According to DFT-r2SCAN, Ti3Ni7Be2 (No. 166) has a largest local moment of 0.65 Bohr magnetons, a Js of 0.12 T, an absolute spin polarisation at the Fermi level of 16 % and a magnetic energy difference ΔE = E_other − EFM (lowest-energy other order) of 1 meV per magnetic atom.
At the r²SCAN+rVV10 level, CoCl2 (No. 164) shows a largest local moment of 2.60 Bohr magnetons, a Js of 0.00 T and a magnetic energy difference ΔE = E_other − EFM (lowest-energy other order) of -2 meV per magnetic atom. Experimentally, CoCl2 (rhombohedral, R-3m) has an ordered moment of 3.1 μB (for Co, neutron diffraction).
At the DFT-r2SCAN level, Lu2MnSe4 (No. 227) shows a largest local moment of 4.35 Bohr magnetons, a Js of 0.00 T and a magnetic energy difference ΔE = E_other − EFM (lowest-energy other order) of -5 meV per magnetic atom.
According to DFT-r2SCAN, TiMnP (No. 62) has a largest local moment of 2.33 Bohr magnetons, a Js of 0.61 T, an absolute spin polarisation at the Fermi level of 54 % and a magnetic energy difference ΔE = E_other − EFM (lowest-energy other order) of 38 meV per magnetic atom.
At the r²SCAN+rVV10 level, Li2MnPO3N (No. 31) shows a largest local moment of 3.95 Bohr magnetons, a Js of 0.00 T and a magnetic energy difference ΔE = E_other − EFM (lowest-energy other order) of -12 meV per magnetic atom.
According to DFT-PBE, FeSnF5 (No. 4) has a largest local moment of 3.79 Bohr magnetons, a Js of 0.00 T and a magnetic energy difference ΔE = E_other − EFM (lowest-energy other order) of -160 meV per magnetic atom.
At the DFT-r2SCAN level, NaMn2PN4 (No. 121) shows a largest local moment of 3.07 Bohr magnetons and a Js of 0.00 T.
According to DFT-r2SCAN, Li2MnFeO4 (No. 119) has a largest local moment of 3.79 Bohr magnetons, a Js of 0.00 T, an absolute spin polarisation at the Fermi level of 0.0 % and a magnetic energy difference ΔE = E_other − EFM (lowest-energy other order) of -107 meV per magnetic atom.